Calculated properties

crystal	space group	theory	result
K3SbO4	P2/c	PBEsol	unit cell volume 259.1 Å³; number of atoms in the cell 16
In2Ga2BN5	I-4m2	GFN1-xTB (tight binding)	unit cell volume 251.9 Å³; number of formula units Z 2
HfSnPtS2Se4	Cm	MACE-MPA-0+D3(BJ) (machine-learned potential)	unit cell volume (18 atoms) 406.7 Å³
Na3Fe2Se4	Pnma	r2SCAN	unit cell volume 847.1 Å³; number of formula units Z 4
beta-CoAl	-	LDA	unit cell volume (Z = 1) 21.92 Å³
ordered ScSe0.5Te0.5	R-3m	HISS	unit cell volume (hexagonal axes) 270.0 Å³; number of atoms in the cell 12; volume per atom 22.50 Å³
GaMgBi2 intermetallic	P4/mmm	PET-MAD-S 1.6 (machine-learned potential)	unit cell volume 104.2 Å³; number of formula units Z 1
FeCo2Ni	P4/mmm	PBEsol	unit cell volume (4 atoms) 42.25 Å³
lanthanum bismuth scandium oxide LaBi4ScO9	Cm	MACE-MPA-0 (machine-learned potential)	unit cell volume 477.8 Å³; number of atoms in the cell 30
bcc Ti	-	MACE-MPA-0 (machine-learned potential)	unit cell volume (2 atoms) 33.98 Å³; volume per atom 16.99 Å³
KSi3As3	Pbam	r2SCAN	unit cell volume 715.7 Å³; number of atoms in the cell 28; volume per atom 25.56 Å³
scheelite LuVO4	-	r2SCAN+rVV10	unit cell volume (Z = 4) 268.8 Å³
ZnPb2Sn3Te5Se	Cm	PET-MAD-S 1.6 (machine-learned potential)	unit cell volume 797.8 Å³; number of atoms in the cell 24
K3H2F	P-3m1	r2SCAN	unit cell volume (Z = 1) 126.3 Å³
Na9Li4Fe3Zr4Ti4O27	P321	r2SCAN	unit cell volume (51 atoms) 570.2 Å³
lanthanum iridium silicide LaIr2Si2	Fmmm	r2SCAN	unit cell volume (20 atoms) 353.2 Å³
monoclinic KLuW2O8	-	HSE06	unit cell volume 623.0 Å³; number of atoms in the cell 48; volume per atom 12.98 Å³
yttrium gallium selenide Y2GaSe	Cmcm	r2SCAN	unit cell volume 381.8 Å³; number of atoms in the cell 16
Mg3TeO6	R3	r2SCAN	unit cell volume (hexagonal axes, 30 atoms) 317.4 Å³
SrHg3Pb intermetallic	I4mm	r2SCAN	unit cell volume 294.2 Å³; number of atoms in the cell 10; volume per atom 29.42 Å³
BaSrHfTiO6	F-43m	MACE-MPA-0+D3(BJ) (machine-learned potential)	unit cell volume 533.9 Å³; number of atoms in the cell 40
lithium aluminum selenide LiAlSe2	I-42d	r2SCAN	unit cell volume 370.9 Å³; number of atoms in the cell 16
Ba3Sr3Zn2CdIn3	Imm2	r2SCAN	unit cell volume (Z = 2) 835.6 Å³
scandium palladium silicide Sc6PdSi2	P-62m	r2SCAN	unit cell volume (9 atoms) 184.5 Å³